Formula  Symmetry  Method  Result
Cu1 Pd2 Sn1  #123  the RPA on formation and cohesion (on PBEsol's orbitals)  RPA atomization energy per atom 3.78 eV/atom
Ba1 Ga1 Sn1  #156  the RPA on formation and cohesion (on PBEsol's orbitals)  RPA atomization energy per atom 3.14 eV/atom
alpha-CaGe₂  -  the RPA on formation and cohesion (on PBEsol's orbitals)  RPA atomization energy per atom 3.42 eV/atom; formation energy in the random phase approximation -0.48 eV/atom
SrPd  Cmcm  the RPA on formation and cohesion (on PBEsol's orbitals)  RPA atomization energy per atom 3.11 eV/atom; formation energy in the random phase approximation -0.59 eV/atom
Co1 Ga1 Ru1 Ti1  #216  the RPA on formation and cohesion (on PBE's orbitals)  RPA atomization energy per atom 5.07 eV/atom; formation energy in the random phase approximation -0.62 eV/atom